Mg2Si2AsP3 in C2, vacant As site by DD-RSH-CAM => acceptor ionization energy (0/-) 1.37 eV, (0/-) CTL below the CBM 0.72 eV
LiSmO2 in P21/c by r²SCAN (remark: 4f levels left out) => energy above the convex hull 0.0 meV/atom, D_calc 6.66 g/cc; vs experimental value: density 6.64 g/cm³ (δ, powder, from unit cell)
Ti3Co2Zn in P4/mmm by r²SCAN => absorptive part of the interband relative permittivity at 0.5 eV 79, absorptive part of the interband relative permittivity at 0.75 eV 43, absorptive part of the interband relative permittivity at 1 eV 25, absorptive part of the interband relative permittivity at 1.25 eV 23, absorptive part of the interband relative permittivity at 1.5 eV 19, absorptive part of the interband relative permittivity at 2 eV 19
HgCd2Te3 in Cc, (010) surface by r²SCAN+rVV10 => surface semilocal EA 4.61 eV, surface ionization energy (IE) calculated with a semilocal XC functional 5.32 eV
FeN in F-43m, (331) face by r²SCAN (remark: may be polar) => surface energy per unit area 1.75 J/m²
TiMnCoPt in F-43m by r²SCAN => spontaneous magnetization 1.22 T, spin polarization P at the Fermi energy 76 %
Ba2IrPdN in P4/mmm by r²SCAN+rVV10 => CIE 1976 lightness 74, colour parameter a* 1, b* value -4, C*_ab 4
C32H30Si2 in P-1 by r²SCAN+rVV10 => K_0 9 GPa
AgTi4Te8 in F-43m by r²SCAN+rVV10 => Fermi-level DOS including spin-orbit effects 0.30 per eV per atom
Ag2TeS2Se in Cmc21 by GGA-PBEsol => electron band mass 1.32 m_0
Cs2AgBiI6 double perovskite by r²SCAN shifted to the HSE06 gap + spin-orbit coupling => optical absorption coefficient for vertical transitions at a wavelength of 589 nm 22 per μm, limiting efficiency of a 0.5-micrometre-thick solar cell based on the direct absorption spectrum 13.5 %
Tb3Au3Sb4 in I-43d by HSE (remark: 4f levels left out) => calculated minimum direct energy gap 1.12 eV, calculated band gap including spin-orbit coupling 0.85 eV, calculated lowest direct energy gap with spin–orbit effects 1.00 eV
SrLuCuS3 in Cmcm, Sm substitutional on Lu, at the chemical potential limit most favorable to the defect by r²SCAN with HSE06 band edges => formation energy E_f of the defect with charge 0 for a Fermi level at the top of the valence band 0.13 eV
VAl10 in Fd-3m, at 600 kelvin by r²SCAN => force from third-order IFCs as % of that from second-order IFCs at classical thermal displacements 24, four-phonon percentage of the total scattering rate of heat-carrying phonons 12, percentage of lattice thermal conductivity from wave-like tunnelling 51
Ba5P2OS in Cmc21 by r²SCAN+rVV10 => electron DOS mass m_de 0.51 m_0, effective density of states at the conduction band edge at 300 K 9.2e+18 cm⁻³, ΔE to next CB 0.51 eV, effective hole mass 0.48 m_0, hole DOS effective mass 0.61 m_0, valence band effective density of states N_v at 300 K 1.2e+19 cm⁻³
MnP2O7 in P21/c by r²SCAN+U => Mn 3d electron count per atom (filled states) 4.7, occupied Mn 3d band centre relative to the VBM -4.17 eV, P 3p electron count per atom (filled states) 1.1, occupied P 3p band centre relative to the VBM -5.40 eV, O 2p electron count per atom (filled states) 5.0, occupied O 2p band centre relative to the VBM -3.02 eV
BiInSn2Te4 in I-4m2 by r²SCAN+rVV10 => CIE 1976 lightness 86, colour parameter a* 1, b* value -1, C*_ab 2
Sr3Sc2Bi4 in C2/m by HSE => calculated VBM–CBM gap 0.86 eV
Zn impurity on the Ga site at the interface between TiN(111) and GaN(10-10), 3.03×10¹⁴ cm⁻² by HSE (remark: a lone dopant may differ; an idealized interface; the same calculation in r2SCAN failed its lab check on Si and Ge) => electron Schottky barrier height shift, doped minus undoped 0.73 eV
NiTi2S4 in Cm by r²SCAN => ΔH_f -1.34 eV/atom
RbDyS2 in R-3m, F substitutional on S, at the chemical potential limit most favorable to the defect by r²SCAN+rVV10 with HSE06 band edges => defect formation energy at mid-gap -0.27 eV
SrPd3AgAu in P-6m2 by r²SCAN => absorptive part of the interband relative permittivity at 0.5 eV 36, absorptive part of the interband relative permittivity at 0.75 eV 25, absorptive part of the interband relative permittivity at 1 eV 25, absorptive part of the interband relative permittivity at 1.25 eV 29, absorptive part of the interband relative permittivity at 1.5 eV 24, absorptive part of the interband relative permittivity at 2 eV 19
MnPd8Au2 in C2/m by r²SCAN => manganese electric field gradient (V_zz) -0.24 ×10²¹ V/m², EFG asymmetry parameter η at the Mn site 0.94, absolute value of the nuclear quadrupole coupling constant of manganese 1.88 MHz, Mn NQR frequency ν_NQR (highest line) 0.501 MHz
RbAlF4 in I4/mcm by r²SCAN => Rb 4p electron count per atom (filled states) 6.0, occupied Rb 4p band centre relative to the VBM -6.58 eV, Al 3p electron count per atom (filled states) 0.5, occupied Al 3p band centre relative to the VBM -3.57 eV, F 2p electron count per atom (filled states) 5.7, occupied F 2p band centre relative to the VBM -1.70 eV